Computed values

tetragonal intermetallic Mg₄ZrAg₅ (space group P4/mmm), (1 1 0) face, thickness t = 9.0 Å by HSE06 hybrid DFT (remark: doubtful: it includes the strain energy of another functional's geometry) => γ_surf 1.0 J/m²
monoclinic SnGe(PO₄)₂ (space group C2/m), free carriers (electrons) by HSE06 + spin-orbit coupling => peak thermoelectric power factor per relaxation time at 300 K for a thermopower magnitude of 100 μV/K or more 18 ×10¹⁰ W/(m K² s)